Within r2SCAN meta-GGA, the (110) facet of CuBSe2 in #12 (terminated by half a layer of Cu, with Se beneath) is found to have a surface energy γ of 0.30 J/m². The (111) facet of barium oxide Ba3O2 in #109 was studied in r2SCAN meta-GGA (remark: perhaps lowered by a distortion), where its surface energy γ equals 0.32 J/m². The (11-20) facet of HgIn4P4S in #160 was studied in r2SCAN+rVV10, where its surface energy γ equals 0.75 J/m². Within r2SCAN+rVV10, the (001) facet of tantalum telluride Ta2Te in #129 is found to have a surface energy γ of 0.26 J/m². The (001) facet of scandium bismuth oxide Sc2BiO in #129 (8.3 Å film) was studied in DFT-LDA (remark: doubtful: it includes the strain energy of another functional's geometry), where its surface energy γ equals 0.65 J/m². Within r2SCAN meta-GGA, the (331) facet of intermetallic Er2RuIr in #225 is found to have a surface energy γ of 1.98 J/m². Within r2SCAN meta-GGA, the (312) facet of tin germanide Sn2Ge in #12 is found to have a surface energy γ of 0.87 J/m². The (112) facet of intermetallic CaScBi in #139 was studied in r2SCAN+rVV10, where its surface energy γ equals 0.90 J/m². Within r2SCAN meta-GGA, the (100) facet of intermetallic Ti4VIr3 in #139 (10.8 Å film) is found to have a surface energy γ of 2.18 J/m². Within r2SCAN meta-GGA, the (103) facet of hafnium cobalt silicide HfCo2Si2 in #139 (Co-terminated, with Si beneath) is found to have a surface energy γ of 2.15 J/m². Within r2SCAN meta-GGA, the (111) facet of half-Heusler TiNiSn in #216 (no spin) is found to have a surface energy γ of 1.86 J/m². The (110) facet of intermetallic RuCo4Ni3 in #25 (10.1 Å film) was studied in DFT (PBEsol), where its surface energy γ equals 2.48 J/m².